Computed values

1. Mg$_{3}$Cd$_{2}$ZnSe$_{6}$ (space group No. 156): SG4 cell volume V 314.0 Å³, number of atoms in the cell 12
2. LaNiAl$_{3}$ (space group No. 119): SevenNet-l3i5 (machine-learned potential) cell volume V (Z = 2) 193.9 Å³